Simulation summary

compound & symmetry & method & energy above the convex hull [meV atom⁻¹] & cohesion energy [eV atom⁻¹] & DOS at E_F [per eV per atom] & band-structure Sommerfeld coefficient γ_band [mJ/(mol K²)] & mass density [g/cc] \\
\hline
ZnCoMg14 & Amm2 & r2SCAN & 76 & 1.82 & 0.33 & 12.5 & 2.31 \\